Calculations on Nb3AlC2 (P63/mmc) with GGA-PBEsol yield a unit cell volume (12 atoms) of 158.3 Å³ and a volume per atom of 13.19 Å³.
Calculations on ruthenium monoboride (Immm) with MACE-MPA-0 (machine-learned potential) yield a unit cell volume of 82.84 Å³, a number of formula units Z of 4 and a volume per atom of 10.35 Å³.
Calculations on SbS2 (C2/m) with r2SCAN+rVV10 yield a unit cell volume of 575.0 Å³ and a number of formula units Z of 8.
Calculations on LiGdCu8Sb6F48 (R-3) with r²SCAN yield a unit cell volume (hexagonal axes, Z = 3) of 2609 Å³.
Calculations on beta-strontium bromide (Fm-3m) with BEEF-vdW yield a unit cell volume of 425.6 Å³, a number of atoms in the cell of 12 and a volume per atom of 35.47 Å³.
Calculations on ZrMoSe2Te2 (Pm) with rev-vdW-DF2 yield a unit cell volume (6 atoms) of 147.6 Å³ and a volume per atom of 24.60 Å³.
Calculations on Ag3Al2GaSe6 (P31m) with r²SCAN yield a unit cell volume of 259.0 Å³, a number of formula units Z of 1 and a volume per atom of 21.58 Å³.
With LDA, we obtain for ordered MoS1.5Se0.5 (C2/m) a unit cell volume (24 atoms) of 423.9 Å³.